Calculated properties

compound	symmetry	method	result
La2CrCu3P4	P-4m2	r²SCAN	unit cell volume (Z = 1) 172.9 Å³
LaPaO4	I4_1/amd	r²SCAN	cell volume V 336.7 Å³; number of atoms in the cell 24
LiTaS3	R3c	PET-MAD-S 1.6 (machine-learned potential)	volume of the unit cell (hexagonal axes) 569.0 Å³; number of formula units Z 6
C5H4	P2_1/m	r²SCAN+rVV10	volume of the unit cell (36 atoms) 225.0 Å³; volume per atom 6.250 Å³
Ge(NH2)2	Cmc2_1	r²SCAN+rVV10	cell volume (Z = 4) 263.2 Å³
MgCd3Se2Te2	Amm2	HSE12	unit cell volume 501.7 Å³; number of formula units Z 2
MgB2C2	Pnnm	r²SCAN	volume of the unit cell (10 atoms) 91.72 Å³
Pb3Zn2Se2Te3	Immm	PBEsol	unit cell volume (Z = 2) 549.5 Å³; volume per atom 27.48 Å³
SrCoGe3	Cmmm	r²SCAN	cell volume V (20 atoms) 396.0 Å³; volume per atom 19.80 Å³
Li7CuMg48Sc8O64	I4/mmm	r²SCAN	volume of the conventional unit cell 2404 Å³; number of formula units Z 2; volume per atom 9.390 Å³
Ba4Mg4Al3Ga	I4mm	PBEsol	unit cell volume 737.1 Å³; number of formula units Z 2
Zr4Rh4In3Ga	Imm2	PET-MAD-S 1.6 (machine-learned potential)	unit-cell volume 441.5 Å³; number of formula units Z 2; volume per atom 18.39 Å³
Ba3LaO4	C2/m	PBEsol	volume of the unit cell 309.2 Å³; number of atoms in the cell 16
Mo2NbSi2	P4/mbm	r²SCAN	cell volume V 147.8 Å³; number of formula units Z 2; volume per atom 14.78 Å³
SrPt3O6	Cmmm	r²SCAN	cell volume 247.2 Å³; number of formula units Z 2; volume per atom 12.36 Å³
NaSbO2	C2/c	r²SCAN	volume of the unit cell 244.6 Å³; number of atoms in the cell 16
Pd	Fm-3m	r²SCAN+SOC	unit cell volume (4 atoms) 59.79 Å³
Y3HfZn2Al6	R3m	PBEsol	volume of the unit cell (hexagonal axes) 672.0 Å³; number of formula units Z 3
Li2Y2MgZr3N7	R3m	r²SCAN	unit cell volume (hexagonal axes) 534.1 Å³; number of atoms in the cell 45
PtAl4	Ccce	PBE	volume of the conventional unit cell (Z = 4) 358.3 Å³
WMo2Si6	Fmmm	r²SCAN	volume of the unit cell 481.6 Å³; number of formula units Z 4
vacancy-ordered double perovskite Cs2PtCl6	-	CHGNet 0.3.0 (machine-learned potential)	unit cell volume (Z = 4) 1142 Å³
AuGa2AlAs4	I-42m	GFN1-xTB (tight binding)	conventional cell volume 375.3 Å³; number of formula units Z 2; volume per atom 23.45 Å³
AlP	P-6m2	LDA	unit cell volume 32.34 Å³; number of atoms in the cell 2